amorphous Zn60Al40 oxide; r²SCAN+rVV10 (remark: a learned potential made the glass); clamped-ion relative permittivity 3.38; static dielectric constant κ 10.5
amorphous Si-La-B-O (cation ratio Si:La:B = 54:40:6); r²SCAN+rVV10 (remark: a learned potential made the glass); clamped-ion relative permittivity 3.06; static dielectric constant κ 12.2